| Crystal | Symmetry | Method | Average DOS within approximately ±0.4 eV of the Fermi level [states/eV per atom] |
|---|---|---|---|
| Sc₂TeSe | R3m | HLE17 | 0.666 |